Calculated properties

monoclinic P2 Se3 [P2<sub>1</sub>/c] by r2SCAN+rVV10 -> m<sub>e</sub>*[010] 1.1 m_0, electron m* at 34° relative to [101] 1.2 m_0, electron m* at 18° relative to [10−1] 2.0 m_0
orthorhombic Fe1 La1 Mn1 O5 [Pbam] by r2SCAN+U -> electron mass parallel to the c-axis 2.1 m_0, electron effective mass along [100] 2.9 m_0, m<sub>e</sub>*[010] 8.6 m_0
trigonal Al1 K1 O8 Se2 [P-3] by r2SCAN meta-GGA -> ab-plane effective electron mass 0.60 m_0, electron mass parallel to the c-axis 0.75 m_0
trigonal K1 O8 P3 [P-3] by r2SCAN meta-GGA -> ab-plane effective electron mass 0.66 m_0, electron mass parallel to the c-axis 0.60 m_0
Na2CeYO4 [P2/m] by r2SCAN+U -> m<sub>e</sub>*[010] 0.83 m_0, electron mass parallel to the c-axis 0.90 m_0, effective electron mass along a* 1.2 m_0
monoclinic Cl3 Cu1 Rb1 [C2/c] by r2SCAN meta-GGA -> electron effective mass at 16° from the a axis 9.2 m_0, m<sub>e</sub>*[010] 25 m_0
monoclinic Cu1 P2 [P2<sub>1</sub>/c] by r2SCAN meta-GGA -> electron effective mass at 10° from the c axis 0.52 m_0, m<sub>e</sub>*[010] 0.83 m_0, effective mass of electrons at an angle of 10° to the normal of the (100) plane 0.96 m_0
trigonal B2 F1 O4 Sb1 [P3<sub>2</sub>] by r2SCAN meta-GGA -> ab-plane effective electron mass 3.2 m_0, electron mass parallel to the c-axis 2.1 m_0
monoclinic C<sub>4</sub>H<sub>12</sub>N<sub>2</sub>S<sub>2</sub>Zn [C2/c] by r2SCAN+rVV10 -> electron mass parallel to the c-axis 0.88 m_0, m<sub>e</sub>*[010] 1.4 m_0, effective electron mass along a* 16 m_0
monoclinic Ca3 Er2 N6 U1 [C2/m] by r2SCAN meta-GGA -> m<sub>e</sub>* (⊥ ab) 3.3 m_0, m<sub>e</sub>*[010] 3.7 m_0, electron effective mass along [100] 7.4 m_0
tetragonal Cs1 Cu1 Na2 S2 [I4/mmm] by r2SCAN+rVV10 -> ab-plane effective electron mass 0.42 m_0, electron mass parallel to the c-axis 0.30 m_0
monoclinic KCu<sub>2</sub>(SO<sub>4</sub>)<sub>2</sub>(OH)·H<sub>2</sub>O [Cm] by r2SCAN meta-GGA -> m<sub>e</sub>*[010] 15 m_0
MnNb3O6 [C2/m] by r2SCAN+U -> electron effective mass at 16° from the a axis 1.2 m_0, m<sub>e</sub>*[010] 3.7 m_0, electron effective mass at 16° from the normal to the ab plane 6.6 m_0
orthorhombic Br2 I2 Pa1 [Pbam] by r2SCAN+rVV10 -> electron mass parallel to the c-axis 4.3 m_0
rhombohedral Cu1 F12 K6 [R-3] by r2SCAN meta-GGA -> ab-plane effective electron mass 12 m_0, electron mass parallel to the c-axis 7.8 m_0
rhombohedral Ba1 I6 Sn2 [R-3m] by r2SCAN+rVV10 -> ab-plane effective electron mass 0.29 m_0, electron mass parallel to the c-axis 15 m_0
rhombohedral Er1 Te2 Tl1 [R-3m] by r2SCAN+rVV10 -> ab-plane effective electron mass 0.37 m_0, electron mass parallel to the c-axis 3.7 m_0
tetragonal Ge1 Mn1 Sr1 [P4/nmm] by r2SCAN meta-GGA -> ab-plane effective electron mass 0.34 m_0, electron mass parallel to the c-axis 1.8 m_0
monoclinic Ce2 Hf1 P6 Sr3 [C2/m] by r2SCAN+rVV10 -> electron effective mass at 16° from the normal to the ab plane 1.7 m_0, m<sub>e</sub>*[010] 2.3 m_0, electron effective mass at 16° from the a axis 2.5 m_0
orthorhombic Ag1 Ca1 F3 [Cmmm] by r2SCAN meta-GGA -> electron effective mass along [100] 0.62 m_0, m<sub>e</sub>*[010] 0.64 m_0, electron mass parallel to the c-axis 0.77 m_0
trigonal I6 Mn1 U1 [P-31m] by r2SCAN+U+rVV10 -> ab-plane effective electron mass 8.0 m_0, electron mass parallel to the c-axis 6.8 m_0
tetragonal CuCmOS [P4/nmm] by r2SCAN meta-GGA -> ab-plane effective electron mass 0.28 m_0, electron mass parallel to the c-axis 0.43 m_0
tetragonal Hf1 O4 Sn1 [I-4m2] by r2SCAN meta-GGA -> ab-plane effective electron mass 0.43 m_0, electron mass parallel to the c-axis 0.50 m_0